Simulation summary

Crystal; Space group; Method; r2SCAN superconducting gap anisotropy on the Fermi surface [%]; ξ0 (clean limit, r2SCAN) [nm]; Intrinsic London penetration depth calculated with r²SCAN [nm]; r2SCAN product λ⟨ω²⟩ of EPC constant and mean square phonon frequency [meV²]; Logarithmic average phonon frequency ω_log [meV]
SmPdGe; Pnma, #62; r²SCAN; 53; 122; 70; 97; 10.2